formula; symmetry; method; result
KZrSnF7; Pmna; r2SCAN+SOC; "valence-band spin splitting Δv 0.00 meV; spin-splitting coefficient αVB 0.00 eV Å; spin splitting ΔCB 0.00 meV; linear spin-splitting coefficient of the conduction band 0.00 eV Å"
cesium lithium vanadium selenide (Cs2LiVSe4); Fddd; r2SCAN+SOC; "valence-band spin splitting Δv 0.00 meV; spin-splitting coefficient αVB 0.00 eV Å; spin splitting ΔCB 0.00 meV; linear spin-splitting coefficient of the conduction band 0.00 eV Å"
lithium aluminum bromide (LiAlBr4); P-42c; r2SCAN+SOC; "valence-band spin splitting Δv 0.00 meV; spin splitting ΔCB 0.00 meV"
lithium zinc fluoride (LiZnF3); R3c; r2SCAN+SOC; "valence-band spin splitting Δv 0.00 meV; spin splitting ΔCB 0.00 meV"
C10H10AgBF4N4S; P21212; r2SCAN+SOC; "valence-band spin splitting Δv 14 meV; spin-splitting coefficient αVB 0.10 eV Å; spin splitting ΔCB 0.00 meV"
potassium lithium magnesium bromide (K3Li3MgBr8); R-3m; r2SCAN+SOC; "valence-band spin splitting Δv 0.00 meV; spin-splitting coefficient αVB 0.00 eV Å; spin splitting ΔCB 0.00 meV; linear spin-splitting coefficient of the conduction band 0.00 eV Å"
lithium copper bromide (LiCu3Br4); I-42m; r2SCAN+SOC; "valence-band spin splitting Δv 0.00 meV; spin splitting ΔCB 0.00 meV"
GaO6SbTi; P42nm; r2SCAN+SOC; "valence-band spin splitting Δv 0.00 meV; spin splitting ΔCB 0.00 meV"